Computed values

crystal; symmetry; system; theory; result
Al2Zn5S8; #119; -; r2SCAN meta-GGA; bulk modulus 66 GPa
ScPd2Ga; Fm-3m; neutral Pd vacancy, Pd-rich; r2SCAN meta-GGA; "unrelaxed formation energy 1.44 eV; change of net moment 0.0 μB"